ScFBrI (R3m); SevenNet-l3i5+D3(BJ) (machine-learned potential); formation energy per atom -2.34 eV per atom
ScTaCr4 (F-43m); r2SCAN; main component V_zz of the EFG tensor at Sc 0.00 ×10²¹ V/m²; main component V_zz of the EFG tensor at Ta 0.00 ×10²¹ V/m²; main component V_zz of the EFG tensor at Cr -0.95 ×10²¹ V/m²; asymmetry parameter η of the Cr EFG tensor 0.00; abs(C_Q) for Cr 3.46 MHz; maximum chromium nuclear quadrupole resonance (NQR) frequency 1.73 MHz
CaLaCr2O6 (Pmn21); r2SCAN+U; formation energy per atom -2.92 eV per atom
BaMg2In2 (P4/nmm); r2SCAN; mean atomic volume 29.9 Å3/atom
rhombohedral NaAsF6 (R-3), p-type transport; HSE06 + spin-orbit coupling (remark: The holes are so heavy that they may hop rather than move in bands, which the calculation assumes); thermopower S with 1e+18 carriers/cm³ at 900 K 988 μV/K; thermopower S with 1e+19 carriers/cm³ at 900 K 791 μV/K; thermopower S with 1e+20 carriers/cm³ at 900 K 593 μV/K; thermopower S with 1e+21 carriers/cm³ at 900 K 394 μV/K
delta-GaSe (P63mc), +2% uniaxial strain along [11-20]; r2SCAN+D3(BJ) (remark: without LO-TO splitting); highest optical phonon frequency at Γ 308 1/cm [lab value: unstrained GaSe (ε, P-6m2): highest zone-centre phonon 308 cm⁻¹ (298 K, A1' mode, Raman)]
Bi2GeO5 (C2/c); r2SCAN; effective mass of holes at 8° to the ab-plane normal 4.3 m_0; hole mass along the b-axis 8.5 m_0; hole mass 8° off the a-axis 10 m_0
ZrTaW2C4 (C2/m), pressure: 4.5 GPa; r2SCAN; unit cell dimension a 10.38 angstrom; lattice parameter b 3.136 angstrom; unit-cell edge length c 5.493 angstrom; theoretical density 12.95 g cm⁻³; mean nearest-neighbour (NN) spacing 2.172 angstrom; shortest center-to-vertex distance in the Ta coordination polyhedron 2.193 angstrom
Ba2ZnBiP (P21/m); r2SCAN+rVV10 and r2SCAN; Fröhlich α (holes) 0.687; E_b (hole polaron) 12 meV; effective mass of the hole polaron 0.19 m_0; effective LO phonon energy ħω_LO 18 meV
beta-TcCl3; PBEsol+U (remark: without LO-TO splitting); highest optical phonon frequency at Γ 341 1/cm
Ca3UZr2P6 (C2/m); r2SCAN; absolute local spin moment on U including SOC 1.51 μ_B
PbIn15O24 (P2); HSE06; theoretical bandgap energy 0.69 eV
I2Br (C2), +1% uniaxial strain along [100]; r2SCAN+D3(BJ); theoretical lowest direct bandgap 1.723 eV
Bi2TeS2 (R3m); an optimally tuned hybrid (PBE-based); optimally tuned short-range exact-exchange fraction 20.7 %; Wannier spread Ω of the orbital used for tuning 5.02 Å²
GdP7 (P21/c); r2SCAN; largest sphere-integrated spin magnetic moment 7.02 μ_B; energy of the lowest competing magnetic order relative to the lowest altermagnetic order -0.2 meV per magnetic atom
NiSi3P4 (I-42m); r2SCAN; bulk modulus 116 GPa